When NbPt4Be3 (P4/mmm) is calculated with r2SCAN, the width of the photon-energy range with hyperbolic dispersion is 0.00 eV and the average interband ε₂ between 800 and 2500 nm is 28.